Simulation summary

tetragonal AlAgSiSe$_4$ (space group I$\bar{4}$, no. 82)
functional: DFT-r2SCAN
cell volume (Z = 2): 357.3 Å³
volume per atom: 25.52 Å³

Na2AgCl3 (space group I4/mmm)
functional: DFT-r2SCAN
cell volume (Z = 2): 258.7 Å³

Ba4MgIn (space group P4/mmm)
functional: DFT-PBEsol
cell volume (Z = 1): 271.4 Å³

monoclinic GaAl$_3$InP$_3$As$_2$ (space group Cm, no. 8)
functional: DFT-HSE06
cell volume: 447.0 Å³
number of formula units Z: 2

cubic IrTaSi (space group F$\bar{4}$3m, no. 216)
functional: PET-MAD-S 1.6 (machine-learned potential)
cell volume: 208.8 Å³
number of atoms in the cell: 12
volume per atom: 17.40 Å³

hexagonal Ti$_2$PSn (space group P6$_3$/mmc, no. 194)
functional: MS2
cell volume: 142.4 Å³
number of atoms in the cell: 8

NiTiSb (space group F-43m)
functional: AM05
cell volume: 201.9 Å³
number of atoms in the cell: 12

In<sub>3</sub>GaAlP<sub>5</sub> (space group #44)
functional: SevenNet-0 (machine-learned potential)
cell volume: 480.4 Å³
number of formula units Z: 2

Ti4GaN2 (space group P63/mmc)
functional: DFT-r2SCAN
cell volume: 177.5 Å³
number of atoms in the cell: 14

tetragonal Pt$_2$LaMg$_2$ (space group I4/mmm, no. 139)
functional: DFT-PBEsol
cell volume: 206.8 Å³
number of formula units Z: 2

cubic RaTe (space group Fm$\bar{3}$m, no. 225)
functional: DFT-PBEsol
cell volume: 364.6 Å³
number of atoms in the cell: 8

trigonal GaInN$_2$ (space group P3m1, no. 156)
functional: DFT-PBEsol
cell volume: 53.59 Å³
number of atoms in the cell: 4

tetragonal GaZn$_2$B$_3$S$_8$ (space group P$\bar{4}$, no. 81)
functional: DFT-r2SCAN
cell volume: 236.5 Å³
number of atoms in the cell: 14

MgZn4O5 (space group R-3m)
functional: SevenNet-l3i5 (machine-learned potential)
cell volume (hexagonal axes): 302.5 Å³
number of atoms in the cell: 30

trigonal Co$_7$Rh$_2$Ru$_3$ (space group P3m1, no. 156)
functional: PET-OMat-S (machine-learned potential)
cell volume (12 atoms): 147.6 Å³
volume per atom: 12.30 Å³

monoclinic SnSi$_2$Ge$_3$ (space group Cc, no. 9)
functional: GFN1-xTB (tight binding)
cell volume: 585.8 Å³
number of formula units Z: 4

CoRh3 (space group Pm-3m)
functional: DFT-r2SCAN
cell volume (4 atoms): 53.12 Å³

triclinic Ag$_2$CuO$_4$Se (space group P$\bar{1}$, no. 2)
functional: r2SCAN+rVV10
cell volume: 456.6 Å³
number of formula units Z: 4
volume per atom: 14.27 Å³

CaB2O2(OH)4 (space group C2/c)
functional: DFT-r2SCAN
cell volume: 421.7 Å³
number of formula units Z: 4
volume per atom: 8.110 Å³

monoclinic Al$_4$CoRh$_2$Ru (space group C2/m, no. 12)
functional: SG4
cell volume: 203.0 Å³
number of atoms in the cell: 16

orthorhombic SnHfSe$_4$ (space group Cmmm, no. 65)
functional: PET-OMat-S (machine-learned potential)
cell volume (12 atoms): 330.3 Å³

rhombohedral Sc$_2$NiSiO$_6$ (space group R$\bar{3}$, no. 148)
functional: DFT-HSE06
cell volume (hexagonal axes, 30 atoms): 295.3 Å³

rhombohedral BiGeSbSe$_4$ (space group R3m, no. 160)
functional: r2SCAN+rVV10
cell volume (hexagonal axes): 558.3 Å³
number of formula units Z: 3

trigonal Sn$_2$ZrTe$_6$ (space group P$\bar{3}$1m, no. 162)
functional: r2SCAN+rVV10
remark: doubtful: it relaxed to a cell whose proportions differ from the given one's by over 8%
cell volume (9 atoms): 290.3 Å³